Computed values

## cubic DyK₂O₆Pu (Fm3̄m, cubic)
DFT (r2SCAN) results
n-type DOS effective mass: 20 m_e
Nc at 300 K: 2.3e+21 cm^-3
splitting between the lowest CB and the next like-spin CB: 0.00 eV
effective mass of holes: 5.1 m_e
hole density-of-states effective mass: 27 m_e
effective valence band density of states (300 K): 3.4e+21 cm^-3

## C8H12N6O4 (P21/c)
r²SCAN+rVV10 results
n-type DOS effective mass: 5.5 m_e
Nc at 300 K: 3.2e+20 cm^-3
energy distance from the lowest conduction band to the next: 0.00 eV
effective mass of holes: 15 m_e
hole density-of-states effective mass: 8.2 m_e
effective valence band density of states (300 K): 5.9e+20 cm^-3